Computed values

r2SCAN+DMFT at 600 K with a fixed double counting run on Fe1 Nb2 [No. 65], double counting: fixed, bands: r2scan, kelvin: 600 finished: magnetic-ion character at the poorer band edge in DMFT, set to 0 if gapless or if a wide band determines the gap = 0.00 %
r2SCAN+DMFT at 600 K run on Mg2 O4 V1 [No. 141] finished: magnetic-ion character at the poorer band edge in DMFT, set to 0 if gapless or if a wide band determines the gap = 79 %
r2SCAN+DMFT at 600 K with a fixed double counting run on TiNi [I4/mmm] finished: magnetic-ion character at the poorer band edge in DMFT, set to 0 if gapless or if a wide band determines the gap = 0.00 %
PBEsol+DMFT at 600 K run on Fe2 Li3 O5 [No. 2], double counting: following, bands: pbesol, kelvin: 600 finished: magnetic-ion character at the poorer band edge in DMFT, set to 0 if gapless or if a wide band determines the gap = 31 %
PBEsol+DMFT at 600 K with a fixed double counting run on CoNiPd2 [P-6m2], double counting: fixed, bands: pbesol, kelvin: 600 finished: magnetic-ion character at the poorer band edge in DMFT, set to 0 if gapless or if a wide band determines the gap = 0.00 %, site-averaged persistent magnetic moment μ_Co in DMFT = 1.73 μB
PBEsol+DMFT at 600 K with a fixed double counting run on Fe3 Sb1 Ti2 [No. 164], double counting: fixed, bands: pbesol, kelvin: 600 finished: magnetic-ion character at the poorer band edge in DMFT, set to 0 if gapless or if a wide band determines the gap = 0.00 %
r2SCAN+DMFT at 600 K with no U on the anions run on BaTcO3 [Pm-3m], double counting: following, bands: r2scan, kelvin: 600 finished: magnetic-ion character at the poorer band edge in DMFT, set to 0 if gapless or if a wide band determines the gap = 0.00 %
r2SCAN+DMFT at 600 K with a fixed double counting run on As4 Ba1 Fe4 [No. 25], double counting: fixed, bands: r2scan, kelvin: 600 finished: magnetic-ion character at the poorer band edge in DMFT, set to 0 if gapless or if a wide band determines the gap = 0.00 %
PBEsol+DMFT at 600 K run on Li4Mo3O8 [C2] finished: magnetic-ion character at the poorer band edge in DMFT, set to 0 if gapless or if a wide band determines the gap = 0.00 %
r2SCAN+DMFT at 600 K with a fixed double counting run on Ga1 Mn2 Ni3 [No. 65], double counting: fixed, bands: r2scan, kelvin: 600 finished: magnetic-ion character at the poorer band edge in DMFT, set to 0 if gapless or if a wide band determines the gap = 0.00 %, site-averaged persistent magnetic moment μ_Mn in DMFT = 3.50 μB
r2SCAN+DMFT at 600 K with a fixed double counting run on Nb2SnC MAX phase finished: magnetic-ion character at the poorer band edge in DMFT, set to 0 if gapless or if a wide band determines the gap = 0.00 %
r2SCAN+DMFT at 600 K with a fixed double counting run on Fe7 Nb4 Sn1 [No. 164], double counting: fixed, bands: r2scan, kelvin: 600 finished: magnetic-ion character at the poorer band edge in DMFT, set to 0 if gapless or if a wide band determines the gap = 0.00 %
PBEsol+DMFT at 600 K with a fixed double counting run on Ga4 Ti5 [No. 193], double counting: fixed, bands: pbesol, kelvin: 600 finished: magnetic-ion character at the poorer band edge in DMFT, set to 0 if gapless or if a wide band determines the gap = 0.00 %
r2SCAN+DMFT at 600 K with a fixed double counting run on N1 Ti2 Zr1 [No. 65] finished: magnetic-ion character at the poorer band edge in DMFT, set to 0 if gapless or if a wide band determines the gap = 0.00 %
PBEsol+DMFT at 600 K run on Mn1 O7 Te1 V2 [No. 2] finished: magnetic-ion character at the poorer band edge in DMFT, set to 0 if gapless or if a wide band determines the gap = 42 %
PBEsol+DMFT at 600 K with a fixed double counting run on Ru2CrSi [Fm-3m], double counting: fixed, bands: pbesol, kelvin: 600 finished: magnetic-ion character at the poorer band edge in DMFT, set to 0 if gapless or if a wide band determines the gap = 43 %